{"compound": "MgB12C2", "space_group": "Imma", "system": "N on C's site", "method": "r²SCAN with HSE06 band edges", "0–0 transition energy for hole capture starting from charge state 0 [eV]": 1.66, "dFC (hole capture, initial charge state 0) [eV]": 0.50, "average phonon energy for hole capture in charge state 0 [meV]": 50, "lower bound on the HR factor for hole capture at charge 0": 9.9, "classical activation barrier to radiationless hole capture at a centre of charge 0 [eV]": 0.68, "peak emission energy Eem for hole capture at charge 0 (if radiative) [eV]": 1.17}
{"compound": "yttrium gallium sulfide Y₃GaS₆", "space_group": "Cmc2₁", "system": "gallium-on-sulfur antisite (GaS), site 4a: 0 0.46 0.77", "method": "r²SCAN with HSE06 band edges", "remark": "further charges may be stable", "zero-phonon line energy E_ZPL for capture of an electron by the defect with charge +2 [eV]": 1.55, "relaxation energy for electron capture in charge state +2 [eV]": 0.44, "average phonon energy for electron capture in charge state +2 [meV]": 25, "lower bound to the Huang-Rhys S factor for electron capture at a centre in charge state +2": 17.9, "classical nonradiative multiphonon (NMP) barrier for electron capture in charge state +2 [eV]": 0.69, "PL band maximum ħω_max for radiative capture of a CBM electron in charge state +2 [eV]": 1.11}
{"compound": "C9H21P", "space_group": "P-1", "system": "H vacancy, site 2i at 0.21 0.45 0.49", "method": "r²SCAN+rVV10 with HSE06 band edges", "0–0 transition energy for hole capture starting from charge state -1 [eV]": 3.89, "dFC (hole capture, initial charge state -1) [eV]": 0.56, "average phonon energy for hole capture in charge state -1 [meV]": 89, "classical activation barrier to radiationless hole capture at a centre of charge -1 [eV]": 4.95, "peak emission energy Eem for hole capture at charge -1 (if radiative) [eV]": 3.33, "300 K emission peak width (FWHM) for capture of a VBM hole by the -1 charge state [eV]": 0.54}
{"compound": "cesium potassium zirconium sulfide CsKZrS₃", "space_group": "C2/c", "system": "sulfur-site vacancy (VS), atomic position 4e: 0, 0.79, 0.25", "method": "r²SCAN+rVV10 with HSE06 band edges", "remark": "further charges may be stable", "0–0 transition energy for hole capture starting from charge state +1 [eV]": 1.67, "dFC (hole capture, initial charge state +1) [eV]": 0.68, "average phonon energy for hole capture in charge state +1 [meV]": 29, "lower bound on the HR factor for hole capture at charge +1": 23.5, "classical activation barrier to radiationless hole capture at a centre of charge +1 [eV]": 0.37, "peak emission energy Eem for hole capture at charge +1 (if radiative) [eV]": 1.00}
{"compound": "GaAl3N4", "space_group": "P-43m", "system": "N vacancy", "method": "r²SCAN with HSE06 band edges", "zero-phonon line energy E_ZPL for capture of an electron by the defect with charge +2 [eV]": 3.74, "relaxation energy for electron capture in charge state +2 [eV]": 0.99, "average phonon energy for electron capture in charge state +2 [meV]": 53, "lower bound to the Huang-Rhys S factor for electron capture at a centre in charge state +2": 18.7, "classical nonradiative multiphonon (NMP) barrier for electron capture in charge state +2 [eV]": 1.92, "PL band maximum ħω_max for radiative capture of a CBM electron in charge state +2 [eV]": 2.75}
{"compound": "CuAu-ordered InCuS₂", "system": "indium-on-sulfur antisite (InS)", "method": "r²SCAN with HSE06 band edges", "0–0 transition energy for hole capture starting from charge state 0 [eV]": 0.90, "dFC (hole capture, initial charge state 0) [eV]": 0.18, "average phonon energy for hole capture in charge state 0 [meV]": 20, "lower bound on the HR factor for hole capture at charge 0": 9.3, "classical activation barrier to radiationless hole capture at a centre of charge 0 [eV]": 0.69, "peak emission energy Eem for hole capture at charge 0 (if radiative) [eV]": 0.71}
{"compound": "silver zinc indium sulfide AgZn₃InS₅", "space_group": "P1", "system": "indium-site vacancy (VIn), site 1a: 0.5 0.74 0.2", "method": "r²SCAN with HSE06 band edges", "remark": "further charges may be stable", "zero-phonon line energy E_ZPL for capture of an electron by the defect with charge +1 [eV]": 1.43, "relaxation energy for electron capture in charge state +1 [eV]": 1.62}
{"compound": "C40 CrSi₂", "system": "chromium-site vacancy (VCr)", "method": "r²SCAN with HSE06 band edges", "0–0 transition energy for hole capture starting from charge state -3 [eV]": 0.84, "dFC (hole capture, initial charge state -3) [eV]": 0.06, "peak emission energy Eem for hole capture at charge -3 (if radiative) [eV]": 0.78, "300 K emission peak width (FWHM) for capture of a VBM hole by the -3 charge state [eV]": 0.13}
{"compound": "Sc₂Se₂S", "space_group": "C2/m", "system": "substitutional iron on the scandium site (FeSc), Wyckoff site 4g, x = 0, y = 0.34, z = 0", "method": "r²SCAN with HSE06 band edges", "0–0 transition energy for hole capture starting from charge state -1 [eV]": 0.89, "dFC (hole capture, initial charge state -1) [eV]": 0.34, "average phonon energy for hole capture in charge state -1 [meV]": 29, "lower bound on the HR factor for hole capture at charge -1": 11.6, "classical activation barrier to radiationless hole capture at a centre of charge -1 [eV]": 0.23, "peak emission energy Eem for hole capture at charge -1 (if radiative) [eV]": 0.55}
{"compound": "delafossite RhCuO₂", "system": "rhodium-on-copper antisite (RhCu)", "method": "r²SCAN with HSE06 band edges", "remark": "further charges may be stable", "zero-phonon line energy E_ZPL for capture of an electron by the defect with charge +1 [eV]": 1.50, "relaxation energy for electron capture in charge state +1 [eV]": 0.05, "PL band maximum ħω_max for radiative capture of a CBM electron in charge state +1 [eV]": 1.45, "full width at half maximum of the emission band at 300 K for electron capture at charge +1 [eV]": 0.12}
{"compound": "rutile SnO₂", "system": "substitutional gold on the tin site (AuSn)", "method": "HSE06", "remark": "further charges may be stable", "0–0 transition energy for hole capture starting from charge state 0 [eV]": 1.82, "dFC (hole capture, initial charge state 0) [eV]": 1.13, "average phonon energy for hole capture in charge state 0 [meV]": 62, "lower bound on the HR factor for hole capture at charge 0": 18.3, "classical activation barrier to radiationless hole capture at a centre of charge 0 [eV]": 0.11, "peak emission energy Eem for hole capture at charge 0 (if radiative) [eV]": 0.69}
{"compound": "chalcopyrite CuBS₂", "system": "substitutional silicon on the boron site (SiB)", "method": "r²SCAN with HSE06 band edges", "0–0 transition energy for hole capture starting from charge state -1 [eV]": 2.30, "dFC (hole capture, initial charge state -1) [eV]": 0.52, "peak emission energy Eem for hole capture at charge -1 (if radiative) [eV]": 1.78, "300 K emission peak width (FWHM) for capture of a VBM hole by the -1 charge state [eV]": 0.40}
{"compound": "Mg5CdS6", "space_group": "C2/m", "system": "interstitial S", "method": "r²SCAN with HSE06 band edges", "zero-phonon line energy E_ZPL for capture of an electron by the defect with charge +1 [eV]": 2.57, "relaxation energy for electron capture in charge state +1 [eV]": 0.48, "average phonon energy for electron capture in charge state +1 [meV]": 35, "lower bound to the Huang-Rhys S factor for electron capture at a centre in charge state +1": 13.6, "classical nonradiative multiphonon (NMP) barrier for electron capture in charge state +1 [eV]": 2.26, "PL band maximum ħω_max for radiative capture of a CBM electron in charge state +1 [eV]": 2.09}
{"compound": "ordered Mg₀.₅Zn₀.₅S", "space_group": "P4̄m2", "system": "zinc-on-sulfur antisite (ZnS)", "method": "r²SCAN with HSE06 band edges", "remark": "further charges may be stable", "0–0 transition energy for hole capture starting from charge state +1 [eV]": 2.07, "dFC (hole capture, initial charge state +1) [eV]": 0.85, "average phonon energy for hole capture in charge state +1 [meV]": 24, "classical activation barrier to radiationless hole capture at a centre of charge +1 [eV]": 0.44, "peak emission energy Eem for hole capture at charge +1 (if radiative) [eV]": 1.22, "300 K emission peak width (FWHM) for capture of a VBM hole by the +1 charge state [eV]": 0.51}
{"compound": "wurtzite BeO", "space_group": "P6₃mc", "system": "substitutional vanadium on the beryllium site", "method": "HSE06", "0–0 transition energy for hole capture starting from charge state 0 [eV]": 5.17, "dFC (hole capture, initial charge state 0) [eV]": 1.26, "average phonon energy for hole capture in charge state 0 [meV]": 102, "lower bound on the HR factor for hole capture at charge 0": 12.4, "classical activation barrier to radiationless hole capture at a centre of charge 0 [eV]": 3.02, "peak emission energy Eem for hole capture at charge 0 (if radiative) [eV]": 3.91}
{"compound": "FeSi₄As₄", "space_group": "P1", "system": "arsenic-site vacancy (VAs), site 1a: 0.16 0.02 0.31", "method": "r²SCAN with HSE06 band edges", "remark": "further charges may be stable", "0–0 transition energy for hole capture starting from charge state -1 [eV]": 0.99, "dFC (hole capture, initial charge state -1) [eV]": 0.15, "average phonon energy for hole capture in charge state -1 [meV]": 33, "lower bound on the HR factor for hole capture at charge -1": 4.6, "classical activation barrier to radiationless hole capture at a centre of charge -1 [eV]": 1.17, "peak emission energy Eem for hole capture at charge -1 (if radiative) [eV]": 0.84}
{"compound": "K₃Ge(OH)S₃·H₂O", "space_group": "P1̄", "system": "substitutional cobalt on the germanium site (CoGe)", "method": "r²SCAN with HSE06 band edges", "zero-phonon line energy E_ZPL for capture of an electron by the defect with charge 0 [eV]": 2.46, "relaxation energy for electron capture in charge state 0 [eV]": 0.57, "average phonon energy for electron capture in charge state 0 [meV]": 90, "classical nonradiative multiphonon (NMP) barrier for electron capture in charge state 0 [eV]": 1.58, "PL band maximum ħω_max for radiative capture of a CBM electron in charge state 0 [eV]": 1.89}
{"compound": "barium tin oxide BaSn₂O₃", "space_group": "C2/c", "system": "substitutional antimony on the tin site (SbSn)", "method": "r²SCAN with HSE06 band edges", "remark": "further charges may be stable", "0–0 transition energy for hole capture starting from charge state 0 [eV]": 1.20, "dFC (hole capture, initial charge state 0) [eV]": 0.38, "average phonon energy for hole capture in charge state 0 [meV]": 44, "lower bound on the HR factor for hole capture at charge 0": 8.7, "classical activation barrier to radiationless hole capture at a centre of charge 0 [eV]": 0.44, "peak emission energy Eem for hole capture at charge 0 (if radiative) [eV]": 0.82}
{"compound": "SnAg₂SeS₂", "space_group": "Cmc2₁", "system": "substitutional nitrogen on the sulfur site (NS)", "method": "r²SCAN+rVV10 with HSE06 band edges", "0–0 transition energy for hole capture starting from charge state -1 [eV]": 0.75, "dFC (hole capture, initial charge state -1) [eV]": 0.22, "average phonon energy for hole capture in charge state -1 [meV]": 26, "classical activation barrier to radiationless hole capture at a centre of charge -1 [eV]": 0.33, "peak emission energy Eem for hole capture at charge -1 (if radiative) [eV]": 0.54, "300 K emission peak width (FWHM) for capture of a VBM hole by the -1 charge state [eV]": 0.26}
{"compound": "SrCa5S6", "space_group": "C2/m", "system": "Ca vacancy, site 4g at 0 0.33 0", "method": "r²SCAN with HSE06 band edges", "zero-phonon line energy E_ZPL for capture of an electron by the defect with charge -1 [eV]": 2.58, "relaxation energy for electron capture in charge state -1 [eV]": 0.49, "average phonon energy for electron capture in charge state -1 [meV]": 30, "lower bound to the Huang-Rhys S factor for electron capture at a centre in charge state -1": 16.7, "classical nonradiative multiphonon (NMP) barrier for electron capture in charge state -1 [eV]": 2.20, "PL band maximum ħω_max for radiative capture of a CBM electron in charge state -1 [eV]": 2.08}
{"compound": "gamma-Ge₃N₄", "system": "nitrogen-on-germanium antisite (NGe), site 8a: 0.12 0.12 0.12", "method": "r²SCAN with HSE06 band edges", "remark": "further charges may be stable", "0–0 transition energy for hole capture starting from charge state -1 [eV]": 1.78, "dFC (hole capture, initial charge state -1) [eV]": 0.39, "average phonon energy for hole capture in charge state -1 [meV]": 81, "classical activation barrier to radiationless hole capture at a centre of charge -1 [eV]": 1.26, "peak emission energy Eem for hole capture at charge -1 (if radiative) [eV]": 1.40, "300 K emission peak width (FWHM) for capture of a VBM hole by the -1 charge state [eV]": 0.44}
{"compound": "thortveitite-type In₂Si₂O₇", "system": "native oxygen interstitial (Oᵢ)", "method": "r²SCAN with HSE06 band edges", "0–0 transition energy for hole capture starting from charge state -2 [eV]": 2.59, "dFC (hole capture, initial charge state -2) [eV]": 1.10, "peak emission energy Eem for hole capture at charge -2 (if radiative) [eV]": 1.49}
{"compound": "SrIn2O4", "space_group": "Pnma", "system": "Sr on In's site, site 4c at 0.07 0.25 0.39", "method": "r²SCAN with HSE06 band edges", "zero-phonon line energy E_ZPL for capture of an electron by the defect with charge 0 [eV]": 2.34, "relaxation energy for electron capture in charge state 0 [eV]": 0.82, "average phonon energy for electron capture in charge state 0 [meV]": 50, "lower bound to the Huang-Rhys S factor for electron capture at a centre in charge state 0": 16.6, "classical nonradiative multiphonon (NMP) barrier for electron capture in charge state 0 [eV]": 0.70, "PL band maximum ħω_max for radiative capture of a CBM electron in charge state 0 [eV]": 1.52}
{"compound": "In2S3", "space_group": "I41/amd", "system": "P on S's site, site 16h at 0 0.02 0.41", "method": "r²SCAN with HSE06 band edges", "zero-phonon line energy E_ZPL for capture of an electron by the defect with charge 0 [eV]": 1.23, "relaxation energy for electron capture in charge state 0 [eV]": 0.34, "average phonon energy for electron capture in charge state 0 [meV]": 27, "lower bound to the Huang-Rhys S factor for electron capture at a centre in charge state 0": 12.4, "classical nonradiative multiphonon (NMP) barrier for electron capture in charge state 0 [eV]": 0.59, "PL band maximum ħω_max for radiative capture of a CBM electron in charge state 0 [eV]": 0.89}
{"compound": "MgO", "space_group": "Fm-3m", "system": "Mn on Mg's site", "method": "HSE06", "zero-phonon line energy E_ZPL for capture of an electron by the defect with charge +1 [eV]": 3.97, "relaxation energy for electron capture in charge state +1 [eV]": 1.82, "average phonon energy for electron capture in charge state +1 [meV]": 76, "lower bound to the Huang-Rhys S factor for electron capture at a centre in charge state +1": 24.1, "classical nonradiative multiphonon (NMP) barrier for electron capture in charge state +1 [eV]": 0.64, "PL band maximum ħω_max for radiative capture of a CBM electron in charge state +1 [eV]": 2.15}
{"compound": "monoclinic ScNa₃F₆", "system": "fluorine-site vacancy (VF), atomic position 4e: 0.15, 0.18, 0.45", "method": "r²SCAN with HSE06 band edges", "0–0 transition energy for hole capture starting from charge state 0 [eV]": 7.36, "dFC (hole capture, initial charge state 0) [eV]": 2.18, "average phonon energy for hole capture in charge state 0 [meV]": 43, "lower bound on the HR factor for hole capture at charge 0": 50.6, "classical activation barrier to radiationless hole capture at a centre of charge 0 [eV]": 3.09, "peak emission energy Eem for hole capture at charge 0 (if radiative) [eV]": 5.19}
{"compound": "BaSnF6", "space_group": "R-3", "system": "interstitial H", "method": "r²SCAN with HSE06 band edges", "0–0 transition energy for hole capture starting from charge state -1 [eV]": 5.66, "dFC (hole capture, initial charge state -1) [eV]": 3.03, "peak emission energy Eem for hole capture at charge -1 (if radiative) [eV]": 2.64, "300 K emission peak width (FWHM) for capture of a VBM hole by the -1 charge state [eV]": 1.05}
{"compound": "ordered WSe₀.₅S₁.₅", "space_group": "Pm", "system": "selenium-on-tungsten antisite (SeW), site 1a: 0 0 0", "method": "r²SCAN+rVV10 with HSE06 band edges", "zero-phonon line energy E_ZPL for capture of an electron by the defect with charge 0 [eV]": 0.77, "relaxation energy for electron capture in charge state 0 [eV]": 0.03, "PL band maximum ħω_max for radiative capture of a CBM electron in charge state 0 [eV]": 0.74, "full width at half maximum of the emission band at 300 K for electron capture at charge 0 [eV]": 0.10}
{"compound": "silver zinc indium telluride AgZnInTe₃", "space_group": "Cm", "system": "substitutional tin on the indium site (SnIn)", "method": "r²SCAN+rVV10 with HSE06 band edges", "0–0 transition energy for hole capture starting from charge state 0 [eV]": 0.65, "dFC (hole capture, initial charge state 0) [eV]": 0.21, "average phonon energy for hole capture in charge state 0 [meV]": 14, "lower bound on the HR factor for hole capture at charge 0": 14.6, "classical activation barrier to radiationless hole capture at a centre of charge 0 [eV]": 0.24, "peak emission energy Eem for hole capture at charge 0 (if radiative) [eV]": 0.44}
{"compound": "AgMoO2(PO4)", "space_group": "P21/c", "system": "Ta on Mo's site, site 4e at 0.38 0.6 0.13", "method": "r²SCAN with HSE06 band edges", "zero-phonon line energy E_ZPL for capture of an electron by the defect with charge 0 [eV]": 2.06, "relaxation energy for electron capture in charge state 0 [eV]": 0.82, "average phonon energy for electron capture in charge state 0 [meV]": 62, "classical nonradiative multiphonon (NMP) barrier for electron capture in charge state 0 [eV]": 0.47, "PL band maximum ħω_max for radiative capture of a CBM electron in charge state 0 [eV]": 1.24, "full width at half maximum of the emission band at 300 K for electron capture at charge 0 [eV]": 0.58}
{"compound": "cesium potassium antimonide CsK₂Sb", "space_group": "Fm3̄m", "system": "antimony-site vacancy (VSb)", "method": "r²SCAN+rVV10 with HSE06 band edges", "zero-phonon line energy E_ZPL for capture of an electron by the defect with charge +2 [eV]": 1.22, "relaxation energy for electron capture in charge state +2 [eV]": 0.32, "average phonon energy for electron capture in charge state +2 [meV]": 11, "lower bound to the Huang-Rhys S factor for electron capture at a centre in charge state +2": 28.5, "classical nonradiative multiphonon (NMP) barrier for electron capture in charge state +2 [eV]": 0.62, "PL band maximum ħω_max for radiative capture of a CBM electron in charge state +2 [eV]": 0.90}
{"compound": "calcium tantalum oxide Ca₄Ta₂O₉", "space_group": "P2₁/c", "system": "substitutional titanium on the tantalum site (TiTa), atomic position 4e: 0.33, 0.51, 0.16", "method": "r²SCAN with HSE06 band edges", "zero-phonon line energy E_ZPL for capture of an electron by the defect with charge 0 [eV]": 4.41, "relaxation energy for electron capture in charge state 0 [eV]": 1.47, "average phonon energy for electron capture in charge state 0 [meV]": 56, "lower bound to the Huang-Rhys S factor for electron capture at a centre in charge state 0": 26.1, "classical nonradiative multiphonon (NMP) barrier for electron capture in charge state 0 [eV]": 1.48, "PL band maximum ħω_max for radiative capture of a CBM electron in charge state 0 [eV]": 2.95}